First-principles data

(SnO2)0.599(ZnO)0.271(Ga2O3)0.13 glass by DFT (r2SCAN) (remark: a learned potential made the glass) -> ε(0) 13.541
(SiO2)0.59(SrO)0.23(CaO)0.18 glass by DFT (r2SCAN) (remark: a learned potential made the glass) -> ε(0) 7.932
amorphous In85Si8Mg7 oxide by DFT (r2SCAN) (remark: a learned potential made the glass) -> ε(0) 14.566
As7Se93 glass (at.%) by DFT (r2SCAN) (remark: a learned potential made the glass) -> ε(0) 8.384
(La2O3)0.22(TiO2)0.426(Ta2O5)0.199(WO3)0.156 glass by DFT (r2SCAN) (remark: a learned potential made the glass) -> ε(0) 24.007
amorphous Ge38S62 by DFT (r2SCAN) (remark: a learned potential made the glass) -> ε(0) 8.511
(Al2O3)0.439(HfO2)0.432(ZrO2)0.129 glass by DFT (r2SCAN) (remark: a learned potential made the glass) -> ε(0) 13.012
amorphous As6Se94 by DFT (r2SCAN) (remark: a learned potential made the glass) -> ε(0) 8.780